Calculated properties

crystal; space group; functional; remark; result
3R-MoSe₂; -; PET-OMAD-S+D3(BJ) (machine-learned potential); -; "volume of the unit cell (hexagonal axes) 167.4 Å³; number of formula units Z 3"
ordered SnTe₀.₂₅Se₀.₇₅; P2₁3, #198; r²SCAN+rVV10; -; "volume of the unit cell 1872 Å³; number of atoms in the cell 64; volume per atom 29.25 Å³"
Hf₃Ge₂; P4/mbm, #127; PET-MAD (a learned potential that was trained on r²SCAN), at its own relaxed structure and not DFT's; -; "volume of the unit cell 186.6 Å³; number of atoms in the cell 10; volume per atom 18.66 Å³"
NbRuMo2; F-43m; LAK; -; "volume of the unit cell (16 atoms) 263.1 Å³; volume per atom 16.45 Å³"
BeZnS₂; Pmn2₁, #31; DFT (r2SCAN); -; "volume of the unit cell 134.8 Å³; number of formula units Z 2"
CuAu-ordered GaAlAs2; P-4m2; hybrid DFT (HSE06); -; "volume of the unit cell 91.72 Å³; number of formula units Z 1; volume per atom 22.93 Å³"
Mn2NiPdCu4; P4/mmm; DFT (r2SCAN); -; "volume of the unit cell 199.8 Å³; number of atoms in the cell 16"
ordered Rb₀.₅K₀.₅Cl; P4/mmm, #123; PET-OMAD-S (machine-learned potential); -; volume of the unit cell (8 atoms) 222.0 Å³
SnSi₂; P3m1, #156; GFN1-xTB (tight binding); -; "volume of the unit cell (6 atoms) 151.2 Å³; volume per atom 25.20 Å³"
CdSb₂O₆; P-31m, #162; AM05; -; volume of the unit cell (Z = 1) 119.2 Å³
zinc-blende GaP; F-43m; DFT (PBEsol); -; "volume of the unit cell 160.7 Å³; number of atoms in the cell 8"
hexagonal La2O3; P-3m1; PET-OMAD-S (machine-learned potential); doubtful: it relaxed to a cell whose proportions differ from the given one's by over 8%; "volume of the unit cell (5 atoms) 79.19 Å³; volume per atom 15.84 Å³"
ordered BaCaSi₀.₅Ge₀.₅Te₄; Pm, #6; MACE-MPA-0 (machine-learned potential); -; "volume of the unit cell (14 atoms) 503.4 Å³; volume per atom 35.96 Å³"
Y₂Sc₃N₅; C2/m, #12; hybrid DFT (HSE06); -; "volume of the unit cell 252.8 Å³; number of formula units Z 2; volume per atom 12.64 Å³"
Sc3InN4; Cmmm; DFT (PBEsol); -; volume of the unit cell (16 atoms) 184.1 Å³
half-Heusler TiNiGe; F-43m; DFT (PBEsol); -; "volume of the unit cell 174.8 Å³; number of atoms in the cell 12; volume per atom 14.57 Å³"
BaZr₂SnO₆; R3m, #160; DFT (r2SCAN); -; "volume of the unit cell (hexagonal axes) 447.0 Å³; number of formula units Z 3"
PbSe₂; Pnma, #62; MACE-MPA-0 (machine-learned potential); doubtful: it relaxed to a cell whose proportions differ from the given one's by over 8%; "volume of the unit cell 366.1 Å³; number of formula units Z 4"
SnB2ZrS3O3; P1; DFT (r2SCAN); -; "volume of the unit cell (Z = 1) 179.6 Å³; volume per atom 17.96 Å³"
NbW₂Mo₅; I4/mmm, #139; DFT (r2SCAN); -; "volume of the unit cell 255.4 Å³; number of formula units Z 2; volume per atom 15.96 Å³"
Sr₂IrPtGe₆; Amm2, #38; hybrid DFT (HSE06); -; "volume of the unit cell (Z = 2) 406.3 Å³; volume per atom 20.32 Å³"
Mo2CH; P4/mmm; DFT (PBEsol); -; volume of the unit cell (4 atoms) 37.84 Å³
YAl₂SbSe₆; Pm, #6; r²SCAN+rVV10; -; volume of the unit cell (Z = 1) 276.6 Å³
ordered Ba₀.₇₅Ca₀.₂₅Te₀.₅Se₀.₅; Cmmm, #65; DFT (PBEsol); -; "volume of the unit cell 580.7 Å³; number of atoms in the cell 16; volume per atom 36.29 Å³"
Ti2CN; Pmma; PET-OMat-S (machine-learned potential); -; volume of the unit cell (Z = 2) 79.13 Å³
Sc₅Si₃; P6₃/mcm, #193; vdW-DF-cx; -; "volume of the unit cell (16 atoms) 306.9 Å³; volume per atom 19.18 Å³"
Ca₂In₅Si; P4/mmm, #123; DFT (r2SCAN); -; volume of the unit cell (Z = 1) 195.7 Å³
orthorhombic Ba₂SiO₄; Pnma, #62; DFT (r2SCAN); -; volume of the unit cell (28 atoms) 447.6 Å³
FeIr₃; P6₃/mmc, #194; DFT (r2SCAN); -; "volume of the unit cell (Z = 2) 110.0 Å³; volume per atom 13.75 Å³"
Na₂₄Er₇InBr₄₈; P-1, #2; r²SCAN+rVV10; -; "volume of the unit cell 2258 Å³; number of formula units Z 1; volume per atom 28.22 Å³"
La11CuNb4O28; P1; DFT (r2SCAN); -; "volume of the unit cell 647.7 Å³; number of atoms in the cell 44"
Y₂CdTi₂S₇; C2/m, #12; DFT (PBEsol); -; "volume of the unit cell (24 atoms) 457.4 Å³; volume per atom 19.06 Å³"